Calculated properties

With r²SCAN, we obtain for Ba3Al(BO3)3 (R-3) an rms atomic displacement of barium per Cartesian direction at 298 K of 0.080 Å, an rms atomic displacement of aluminum per Cartesian direction at 298 K of 0.069 Å, an rms atomic displacement of boron per Cartesian direction at 298 K of 0.074 Å and an rms atomic displacement of oxygen per Cartesian direction at 298 K of 0.086 Å.
Calculations on CsTmCdTe3 (Cmcm) with r²SCAN+rVV10 yield an rms atomic displacement of cesium per Cartesian direction at 298 K of 0.159 Å, an rms atomic displacement of thulium per Cartesian direction at 298 K of 0.114 Å, an rms atomic displacement of cadmium per Cartesian direction at 298 K of 0.133 Å and an rms atomic displacement of tellurium per Cartesian direction at 298 K of 0.117 Å.
Calculations on ordered Hg0.5Zn0.5Te (P-4m2) with r²SCAN+rVV10 yield an rms atomic displacement of mercury per Cartesian direction at 298 K of 0.172 Å, an rms atomic displacement of zinc per Cartesian direction at 298 K of 0.141 Å and an rms atomic displacement of tellurium per Cartesian direction at 298 K of 0.126 Å.
Calculations on Fe2BP3O12 (P6_3/m) with r²SCAN+U yield an rms atomic displacement of iron per Cartesian direction at 298 K of 0.076 Å, an rms atomic displacement of boron per Cartesian direction at 298 K of 0.076 Å, an rms atomic displacement of phosphorus per Cartesian direction at 298 K of 0.068 Å and an rms atomic displacement of oxygen per Cartesian direction at 298 K of 0.095 Å.
Calculations on Ba2Zr7O16 (R-3) with r²SCAN yield an rms atomic displacement of barium per Cartesian direction at 298 K of 0.069 Å, an rms atomic displacement of zirconium per Cartesian direction at 298 K of 0.058 Å and an rms atomic displacement of oxygen per Cartesian direction at 298 K of 0.074 Å.
Calculations on olivine-type Ca2GeS4 with r²SCAN+rVV10 yield an rms atomic displacement of calcium per Cartesian direction at 298 K of 0.117 Å, an rms atomic displacement of germanium per Cartesian direction at 298 K of 0.098 Å and an rms atomic displacement of sulfur per Cartesian direction at 298 K of 0.113 Å.
With r²SCAN+U, we obtain for ZnNi4O5 (Immm) an rms atomic displacement of zinc per Cartesian direction at 298 K of 0.069 Å, an rms atomic displacement of nickel per Cartesian direction at 298 K of 0.061 Å and an rms atomic displacement of oxygen per Cartesian direction at 298 K of 0.070 Å.
Calculations on Cu6WSiS8 (P6_3mc) with r²SCAN yield an rms atomic displacement of copper per Cartesian direction at 298 K of 0.115 Å, an rms atomic displacement of tungsten per Cartesian direction at 298 K of 0.080 Å, an rms atomic displacement of silicon per Cartesian direction at 298 K of 0.083 Å and an rms atomic displacement of sulfur per Cartesian direction at 298 K of 0.094 Å.